Computed values

RbBiO3 [Pm-3m], element: O by r2SCAN -> avg. screening shift (O 1s) 0.15 eV